Calculated properties

## Mn5Si3O12 (Ia-3d)
vdW-DF2 results
spin magnetic moment μS on the manganese atom: 4.34 Bohr magnetons